First-principles data

compound  symmetry  method  result
TaTiPt2  P4/mmm, tetragonal  r2SCAN meta-GGA  conventional cell volume (4 atoms) 65.15 Å³
HgBe2S2Te  P3m1, trigonal  r2SCAN meta-GGA  cell volume 246.8 Å³; number of formula units Z 2
SnSSe  P3m1  BLYP+D3  unit-cell volume 157.7 Å³; number of formula units Z 2
TeAsI  P3m1  sX-LDA  unit cell volume (Z = 1) 90.01 Å³
ZnIn4As4Te  Cc  r2SCAN meta-GGA  unit cell volume (Z = 4) 1140 Å³
NaCe2Br6  P-31m, trigonal  r2SCAN+U  unit cell volume (Z = 1) 325.4 Å³; volume per atom 36.16 Å³
ScGe2SbSe5  P3m1, trigonal  DFT-LDA  unit cell volume 203.1 Å³; number of atoms in the cell 9
Zr2Ta2C3As  P63/mmc, hexagonal  DFT (PBEsol)  volume of the conventional unit cell (16 atoms) 212.5 Å³; volume per atom 13.28 Å³
LuPdP  Amm2  HSE12s  unit-cell volume (Z = 2) 108.6 Å³; volume per atom 18.10 Å³
bismuth tantalate  Cmc21, orthorhombic  MACE-MPA-0+D3(BJ) (machine-learned potential)  conventional cell volume (Z = 4) 334.1 Å³
Sc5Bi  Cmmm  DFT (PBEsol)  volume of the conventional unit cell (Z = 2) 279.0 Å³
wurtzite gallium nitride  P63mc, hexagonal  PBEsol+D3(BJ)  volume of the conventional unit cell 46.63 Å³; number of formula units Z 2; volume per atom 11.66 Å³